With r2SCAN+rVV10 with HSE06 band edges, we obtain for I41/amd Mg2NF(001) on Fm-3m MgO(100) a valence band offset Ev(Mg2NF) − Ev(MgO) of 1.46 eV and a conduction band offset Ec(Mg2NF) − Ec(MgO) of -1.56 eV.
With r2SCAN meta-GGA, we obtain for a neutral La-on-Rh antisite in La2RhSi3 (P6/mmm) (24-atom cell) an average DOS within approximately ±0.4 eV of the Fermi level of 0.443 states/eV per atom.
With r2SCAN meta-GGA, we obtain for La3YN4 (P2/c) a mean atomic volume of 18 Å³/atom.
With r2SCAN+U, we obtain for the (0 1 0) face of CrSiF6 (P-1) (terminated by F over 2 F) a computed energy gap at the surface of 2.05 eV.
Calculations on CaMgGe (F-43m) with PBEsol on HSE06 bands + SOC yield an electron mobility (directional average, 300 K) of 204.0 cm²/Vs.
With r2SCAN meta-GGA, we obtain for Ba3SrPa2N6 (C2/m) a m* of holes at 8° from the normal to (100) of 0.32 m_e, a hole effective mass at 8° from the c axis of 3.1 m_e and a hole eff. mass (b direction) of 3.8 m_e.
With r2SCAN meta-GGA, we obtain for ZrPd6Pt2 (C2/m) a per-atom electron population of the occupied Zr(4d) states of 2.7, a band center ε_4d − EF of occupied Zr states of -3.19 eV, a per-atom electron population of the occupied Pd(4d) states of 9.3, a band center ε_4d − EF of occupied Pd states of -2.65 eV, a per-atom electron population of the occupied Pt(5d) states of 9.0 and a band center ε_5d − EF of occupied Pt states of -2.94 eV.
With HSE06 hybrid DFT, we obtain for Na2ZnS2 (Ibam) a computed band gap Eg of 3.6 eV.
Calculations on UPu2N4 (Pbam) with r2SCAN meta-GGA yield a per-atom electron population of the occupied Pu(5f) states of 5.1, a band center ε_5f − EF of occupied Pu states of -1.42 eV, a per-atom electron population of the occupied N(2p) states of 3.7 and a band center ε_2p − EF of occupied N states of -3.50 eV.
With r2SCAN meta-GGA, we obtain for PdPt4InGe (P4/mmm) an interband contribution to ε2 at 3 eV of 13 and an interband contribution to ε2 at 5 eV of 6.1.
With r2SCAN meta-GGA, we obtain for HfTi2InN (P4/mmm) a color coordinate L* of 77, an a* of -7, a CIELAB yellow-blue coordinate b* of -1 and a C* of 7.
With DFT (PBEsol), we obtain for RbHS (rubidium hydrosulfide) (I4/m) (in the unit cell of CsHS) a computed band gap Eg of 3.0 eV.
Calculations on Ca5Ge2P (Pbam) with r2SCAN meta-GGA yield a mean atomic volume of 28 Å³/atom.
With r2SCAN meta-GGA, we obtain for La2Au3ZnAl4 (P-4m2) a bare conduction-electron plasma energy Ep of 4.75 eV, a minimum Drude plasma frequency over polarization directions of 3.56 eV, a first (lowest) plasmon energy of 12.75 eV, a localized surface plasmon resonance quality factor −ε1/ε2 at 633 nm of 0.03, a solar absorptivity of the opaque material of 41 % and a fraction of daylight transmitted by a 10-nm-thick film of 29 %.
With r2SCAN meta-GGA, we obtain for Na2OsF7 (Pnma) a computed lowest direct bandgap of 2.25 eV.
With PET-OMat-S (machine-learned potential), we obtain for Fe2CoSi (F-43m) (in the unit cell of Fe2CoGe) a lowest zone-center optical phonon frequency (negative if imaginary) of 227.4 cm^-1.
Calculations on Tm2Mo3Si4 (P21/c) with r2SCAN meta-GGA yield a color coordinate L* of 75, an a* of 0.00, a CIELAB yellow-blue coordinate b* of 0.00 and a C* of 0.00.
Calculations on Cs4WS5 (P2_1) with r2SCAN meta-GGA yield a mean atomic volume of 42 Å³/atom.
Calculations on a random solid solution of ScInGe2O7 (C2/m) with HSE06 hybrid DFT yield a computed SOC-corrected band gap of 4.73 eV and a computed bandgap bowing coefficient b of 1.55 eV.
With r2SCAN+rVV10, we obtain for La6SiSb2Se3 (C2/m) a mean atomic volume of 31 Å³/atom.
With DFT (PBEsol), we obtain for Ta4N5 (I4/m) ((100) in-plane biaxial strain of -1%) an average DOS within approximately ±0.2 eV of the Fermi level of 0.171 states/eV per atom, an E(ε) − E(0) of 5.482 meV per atom and a mean in-plane stress σ∥ (positive = tensile) of -7.864 GPa.
With r2SCAN meta-GGA, we obtain for the (10-10) face of Ca3IrAl3Si2 (P-62m) (film thickness 17.8 Å) an E_surf of 1.1 J/m^2.
Calculations on Sc2VO4(AsO4) (I-4m2) (at a temperature of 600 K) with r2SCAN meta-GGA yield a third- to second-order force ratio F3/F2 in percent at classical thermal displacements of 20, a percent of heat-carrying phonon scattering due to four-phonon processes of 19 and a coherence contribution to lattice thermal conductivity in percent of 35.
Calculations on Ti2InN (P6_3/mmc) (at a temperature of 300 K) with r2SCAN meta-GGA yield a median phonon MFP for thermal transport of 31 nm, a median group velocity of heat-carrying phonons of 3.0 km/s and a median relaxation time τ of the heat carriers of 14 ps.